{"formula": "Mn1 Ni2 Pt1", "sg": "R-3m, rhombohedral", "xc": "DFT (PBEsol)", "remark": "not the ground state", "unit cell volume (hexagonal axes) [Å³]": 147.2, "number of atoms in the cell": 12}
{"formula": "Al1 B7 P8", "sg": "Pmm2, orthorhombic", "xc": "GFN1-xTB (tight binding)", "unit cell volume [Å³]": 268.5, "number of formula units Z": 1}
{"formula": "Ag4 Ba1 Te3", "sg": "P4/mmm, tetragonal", "xc": "r2SCAN+rVV10", "unit cell volume (8 atoms) [Å³]": 217.0}
{"formula": "La2 O2 Sb1", "sg": "I4/mmm, tetragonal", "xc": "SevenNet-l3i5 (machine-learned potential)", "unit cell volume (Z = 2) [Å³]": 231.6, "volume per atom [Å³]": 23.16}
{"formula": "ordered In0.25Ga1.75O3", "sg": "P-1, triclinic", "xc": "DFT (r2SCAN)", "unit cell volume (40 atoms) [Å³]": 437.2, "volume per atom [Å³]": 10.93}
{"formula": "Br1 Mo1 Nb1 O5", "sg": "Cm, monoclinic", "xc": "r2SCAN+rVV10", "unit cell volume [Å³]": 245.6, "number of formula units Z": 2, "volume per atom [Å³]": 15.35}
{"formula": "1T-hafnium(IV) sulfide", "xc": "r2SCAN+D3(BJ)", "unit cell volume (Z = 1) [Å³]": 67.05, "volume per atom [Å³]": 22.35}
{"formula": "Mo2NiRh", "sg": "Cmmm", "xc": "HISS", "unit cell volume [Å³]": 107.5, "number of atoms in the cell": 8, "volume per atom [Å³]": 13.44}
{"formula": "EuSe2", "sg": "I4/mcm", "xc": "RPBE", "unit cell volume [Å³]": 329.9, "number of formula units Z": 4, "volume per atom [Å³]": 27.49}
{"formula": "Al2 Co1 Ti2", "sg": "P-1, triclinic", "xc": "DFT (r2SCAN)", "unit cell volume (Z = 1) [Å³]": 72.67, "volume per atom [Å³]": 14.53}
{"formula": "Br6 Cs1 Li1 Np1", "sg": "P-31c, trigonal", "xc": "r2SCAN+rVV10", "unit cell volume [Å³]": 698.2, "number of formula units Z": 2, "volume per atom [Å³]": 38.79}
{"formula": "In1 N1 O1 Zn1", "sg": "Pmn21, orthorhombic", "xc": "DFT (r2SCAN)", "unit cell volume [Å³]": 110.3, "number of atoms in the cell": 8, "volume per atom [Å³]": 13.79}